DFT results

[r2SCAN] EuMg(CO3)2 (#148): energy above the convex hull = 13 meV per atom, energy of cohesion = 5.91 eV per atom, theoretical density = 4.30 g/cc